Simulation summary

Calculations on MgCu2-type SrAl₂ with DFT (r2SCAN) yield an electron phonon coupling lambda of 0.44, a three lowest branches share of lambda of 14 %, a superconducting temperature of 0.71 K, a superconducting temperature anisotropic of 0.71 K, a superconducting temperature by McMillan's formula of 0.81 K and a superconducting temperature by Allen and Dynes formula of 0.82 K.

Calculations on Y₄PtGa₁₂ (Im3̄m) with DFT (r2SCAN) yield an electron phonon coupling lambda of 0.34, a three lowest branches share of lambda of 14 %, a superconducting temperature of 0.00 K, a superconducting temperature anisotropic of 0.00 K, a Sommerfeld coefficient with phonon enhancement of 12 mJ/(K² mol of formula units) and a states of both spins at Fermi level of 0.22 per eV per atom.

Calculations on CaNiGa₂ (Cmcm) with DFT (r2SCAN) yield an electron phonon coupling lambda of 0.39, a three lowest branches share of lambda of 31 %, a superconducting temperature of 0.23 K, a superconducting temperature anisotropic of 0.26 K, a superconducting temperature by McMillan's formula of 0.27 K and a superconducting temperature by Allen and Dynes formula of 0.27 K.

With DFT (r2SCAN), we obtain for Pd₅B₂ (C2/c) an electron phonon coupling lambda of 0.31, a three lowest branches share of lambda of 19 %, a superconducting temperature of 0.00 K, a superconducting temperature anisotropic of 0.00 K, a Sommerfeld coefficient with phonon enhancement of 6.4 mJ/(K² mol of formula units) and a states of both spins at Fermi level of 0.30 per eV per atom.

Calculations on DyAuIn (P-62m) with DFT (r2SCAN) yield an electron phonon coupling lambda of 0.30, a three lowest branches share of lambda of 44 %, a superconducting temperature without 4f moments of 0.00 K, a superconducting temperature anisotropic without 4f moments of 0.00 K, a Sommerfeld coefficient with phonon enhancement of 2.9 mJ/(K² mol of formula units) and a states of both spins at Fermi level of 0.32 per eV per atom.

Measurements on TiRu (Pm-3m) find a superconducting temperature of 1.07 K (B2). Calculations on B2 TiRu with DFT (r2SCAN) yield an electron phonon coupling lambda of 0.13, a three lowest branches share of lambda of 41 %, a superconducting temperature of 0.00 K, a superconducting temperature anisotropic of 0.00 K, a Sommerfeld coefficient with phonon enhancement of 1.2 mJ/(K² mol of formula units) and a states of both spins at Fermi level of 0.23 per eV per atom.

Calculations on BaPd (Cmcm) with DFT (r2SCAN) yield an electron phonon coupling lambda of 0.09, a three lowest branches share of lambda of 42 %, a superconducting temperature of 0.00 K, a superconducting temperature anisotropic of 0.00 K, a Sommerfeld coefficient with phonon enhancement of 0.73 mJ/(K² mol of formula units) and a states of both spins at Fermi level of 0.14 per eV per atom.

With DFT (r2SCAN), we obtain for Sr10Si10O (Immm) an electron phonon coupling lambda of 1.30, a three lowest branches share of lambda of 62 %, a superconducting temperature of 8.7 K, a superconducting temperature anisotropic of 9.4 K, a superconducting temperature by McMillan's formula of 8.6 K and a superconducting temperature by Allen and Dynes formula of 9.4 K.